First-principles data

Sc3GaO (Pm-3m) was studied in DFT-r2SCAN, where its highest mode slope equals 9.3 cm-1/GPa, its highest mode Gruneisen parameter equals 2.02, its least Gruneisen parameter of modes from 50 cm-1 equals 0.8 and its bulk modulus equals 112 GPa.
Ba2MnZn2As2O2 (I4/mmm) was studied in DFT-r2SCAN, where its highest mode slope equals 6.4 cm-1/GPa, its highest mode Gruneisen parameter equals 1.03, its least Gruneisen parameter of modes from 50 cm-1 equals 0.69 and its bulk modulus equals 63 GPa.
Heusler ScPd2Ga was studied in DFT-r2SCAN, where its highest mode slope equals 3.2 cm-1/GPa, its highest mode Gruneisen parameter equals 1.92, its least Gruneisen parameter of modes from 50 cm-1 equals 1.92 and its bulk modulus equals 142 GPa.
Experiment gives ZrCo2 (Fd-3m) a bulk modulus of 153 GPa. cubic Laves phase ZrCo2 was studied in DFT-r2SCAN, where its highest mode slope equals 4.0 cm-1/GPa, its highest mode Gruneisen parameter equals 2.03, its least Gruneisen parameter of modes from 50 cm-1 equals 0.9 and its bulk modulus equals 166 GPa.